Na2CuV2F14 (C2) / r2SCAN+U+rVV10 / net moment m per formula unit: 0.00 μ_B
PrRuSi2 (P21/m) / vdW-DF2 (remark: other calculations of this phase find no net moment) / net moment m per formula unit: 2.22 μ_B
intermetallic Co2PdNi2 (C2/m, monoclinic) / optPBE-vdW (remark: another spin order may be lower) / net moment m per formula unit: 4.91 μ_B
TcAlGe (technetium aluminum germanide) (I4mm, tetragonal) / r2SCAN meta-GGA / net moment m per formula unit: 0.00 μ_B
Ba3Bi2O (barium bismuth oxide) (Cmcm, orthorhombic) / r2SCAN+rVV10 / net moment m per formula unit: 0.00 μ_B
PbLa2MnO6 (lead lanthanum manganese oxide) (R3, rhombohedral) / r2SCAN+U / net moment m per formula unit: 0.00 μ_B
ZnGeTeO6 (P312) / r2SCAN meta-GGA / net moment m per formula unit: 0.00 μ_B
lutetium tellurate (Aea2, orthorhombic) / HSE06 hybrid DFT / net moment m per formula unit: 0.00 μ_B
RbAu2Br7 (C2/c) / r2SCAN+rVV10 / net moment m per formula unit: 0.00 μ_B
intermetallic Ba3Sn2 (I4/mmm, tetragonal) / r2SCAN+rVV10 / net moment m per formula unit: 0.87 μ_B
CsGaP (cesium gallium phosphide) (C2/m, monoclinic) / r2SCAN+rVV10 / net moment m per formula unit: 0.00 μ_B
orthorhombic chromium monoboride / vdW-DF-cx / net moment m per formula unit: 0.00 μ_B
intermetallic Fe3Co4PtNi4 (Pmm2, orthorhombic) / DFT-LDA (remark: another spin order may be lower) / net moment m per formula unit: 16.71 μ_B
La2RuNi3Si4 (P4mm) / DFT (PBE) / net moment m per formula unit: 0.00 μ_B
C6Cr3Li3O24Sc4 (P-1, triclinic) / r2SCAN meta-GGA (remark: the magnetic order is undecided) / net moment m per formula unit: 0.00 μ_B
intermetallic BaMg5Tl2 (Immm, orthorhombic) / r2SCAN meta-GGA / net moment m per formula unit: 0.00 μ_B
Rh2O3(II)-type ferric oxide (Pbcn, orthorhombic) / r2SCAN+U / net moment m per formula unit: 0.00 μ_B
Sn2(BF4)F3 (Pnma) / r2SCAN meta-GGA / net moment m per formula unit: 0.00 μ_B
Tc2RuAl2B2 (technetium ruthenium aluminum boride) (Cmmm, orthorhombic) / r2SCAN meta-GGA / net moment m per formula unit: 0.00 μ_B
intermetallic Ti2ZnAl3 (Cmmm, orthorhombic) / r2SCAN meta-GGA / net moment m per formula unit: 0.00 μ_B
CsO3Rb2Sb (P213, cubic) / r2SCAN meta-GGA / net moment m per formula unit: 0.00 μ_B
MoNi3Cu4 (P-4m2) / DFT (PBEsol) / net moment m per formula unit: 0.02 μ_B
Gd2GeI2 (P-3m1, trigonal) / r2SCAN+rVV10 / net moment m per formula unit: 0.00 μ_B
NaCrHfTe4 (sodium chromium hafnium telluride) (Cm, monoclinic) / HISS (remark: other calculations of this phase find no net moment) / net moment m per formula unit: 3.00 μ_B
Rb2WF6 (rubidium tungsten fluoride) (P-3m1, trigonal) / r2SCAN+U / net moment m per formula unit: 2.00 μ_B
BrClITi (P21/m, monoclinic) / rev-vdW-DF2 (remark: doubtful: the cell's symmetry or starting geometry may have kept it from a lower structure) / net moment m per formula unit: 0.16 μ_B
NiRuAl2 (Fm-3m) / r2SCAN meta-GGA / net moment m per formula unit: 0.00 μ_B
Ag2Te (Pbcm) / HSE06 hybrid DFT / net moment m per formula unit: 0.00 μ_B
Cs2KSc(BO3)2 (P21) / r2SCAN meta-GGA / net moment m per formula unit: 0.00 μ_B
Mn2AsP (Pmma) / r2SCAN meta-GGA / net moment m per formula unit: 7.01 μ_B
Ag2CoSnS4 (silver cobalt tin sulfide) (I-4, tetragonal) / r2SCANh / net moment m per formula unit: 0.00 μ_B
Ni4P2O9 (Pnma) / HSE06 hybrid DFT (remark: another spin order may be lower) / net moment m per formula unit: 8.00 μ_B